cubic ScTaMo4 [F-43m]
functional: r2SCAN meta-GGA
unit cell volume: 418.2 Å³
number of formula units Z: 4

purple plague (Al2Au) [Fm-3m]
functional: PET-OMAD-S (machine-learned potential)
unit-cell volume (12 atoms): 216.5 Å³
volume per atom: 18.04 Å³

tetragonal BaCu2InSe4 [I-42m]
functional: DFT (PBEsol)
volume of the unit cell (16 atoms): 391.7 Å³

orthorhombic YCu2 [Imma]
functional: MS2
cell volume V (12 atoms): 209.3 Å³
volume per atom: 17.44 Å³

cubic NbRe [Pm-3m]
functional: r2SCAN meta-GGA
unit-cell volume: 32.48 Å³
number of formula units Z: 1

tetragonal TiNb2Pb [P4_2/mmc]
functional: r2SCAN meta-GGA
volume of the conventional unit cell: 152.2 Å³
number of atoms in the cell: 8
volume per atom: 19.02 Å³

rhombohedral Cu6SeS3 [R3]
functional: r2SCAN meta-GGA
cell volume (hexagonal axes): 465.3 Å³
number of formula units Z: 3
volume per atom: 15.51 Å³

hexagonal MgCdSn [P6_3mc]
functional: r2SCAN meta-GGA
conventional cell volume: 147.8 Å³
number of atoms in the cell: 6
volume per atom: 24.64 Å³

orthorhombic Sc2InN [Cmcm]
functional: DFT (PBEsol)
volume of the conventional unit cell: 262.5 Å³
number of formula units Z: 4
volume per atom: 16.41 Å³

tetragonal Au2Cu3 [I4/mmm]
functional: DFT (PBEsol)
unit cell volume: 135.9 Å³
number of atoms in the cell: 10

rhombohedral Li3Ba4AlP2 [R3m]
functional: BEEF-vdW
cell volume (hexagonal axes): 971.4 Å³
number of formula units Z: 3

NbWMn4 [P-3m1]
functional: MACE-MPA-0 (machine-learned potential)
unit-cell volume: 154.0 Å³
number of formula units Z: 2
volume per atom: 12.83 Å³

monoclinic MgZn5SSe5 [Cm]
functional: r2SCAN meta-GGA
unit cell volume: 527.1 Å³
number of formula units Z: 2

Ti4Fe2In5 [P2/m]
functional: DFT (PBE)
unit cell volume (Z = 1): 201.3 Å³

tetragonal Au3Ag2 [I4/mmm]
functional: EAM (force field)
unit-cell volume: 168.2 Å³
number of atoms in the cell: 10
volume per atom: 16.82 Å³

rhombohedral VSiO3 [R-3]
functional: r2SCAN+U
cell volume (hexagonal axes, Z = 6): 274.5 Å³

Cu2In2S3Se [C2]
functional: PBE+D4+U
unit cell volume: 349.7 Å³
number of formula units Z: 2
volume per atom: 21.86 Å³

monoclinic Ga2Al2N2AsP [Pm]
functional: DFT (PBE)
volume of the conventional unit cell: 132.1 Å³
number of atoms in the cell: 8
volume per atom: 16.52 Å³

monoclinic Nb6CP2 [C2/m]
functional: SevenNet-l3i5 (machine-learned potential)
unit cell volume: 279.8 Å³
number of formula units Z: 2

Cs3LiPb4 [P-4m2]
functional: DFT (PBE)
unit-cell volume (8 atoms): 388.3 Å³

WMo2O7 [Cc]
functional: r2SCAN+rVV10
unit-cell volume: 453.6 Å³
number of atoms in the cell: 40

cubic PaRh3H [Pm-3m]
functional: r2SCAN meta-GGA
unit cell volume (5 atoms): 67.45 Å³

rhombohedral LiScSn2O6 [R3]
functional: vdW-DF
cell volume (hexagonal axes): 372.3 Å³
number of formula units Z: 3
volume per atom: 12.41 Å³

orthorhombic ZnRuGa [Pmmm]
functional: DFT-LDA
unit cell volume (3 atoms): 47.87 Å³

triclinic C19H15NO6S4 [P-1]
functional: rVV10
cell volume: 974.7 Å³
number of atoms in the cell: 90

tetragonal Ba2MgMn2Zn5Ge2As2 [I4/mmm]
functional: r2SCAN meta-GGA
unit cell volume: 586.0 Å³
number of formula units Z: 2

cubic Zn7In [Fm-3m]
functional: r2SCAN meta-GGA
cell volume (Z = 4): 506.2 Å³

triclinic Sr2LaRuO6 [P-1]
functional: r2SCAN meta-GGA
conventional cell volume: 147.7 Å³
number of atoms in the cell: 10

tetragonal Li3VO4 [I4/mmm]
functional: HSE06 hybrid DFT
unit cell volume: 129.3 Å³
number of atoms in the cell: 16

TiCu3Ga4 [P4/mmm]
functional: DFT (PBEsol)
unit cell volume (8 atoms): 109.6 Å³

tetragonal CdSiN2 [I-42d]
functional: DFT (PBEsol)
unit cell volume (16 atoms): 188.2 Å³

Co [Im-3m]
functional: r2SCAN meta-GGA
volume of the conventional unit cell (2 atoms): 21.94 Å³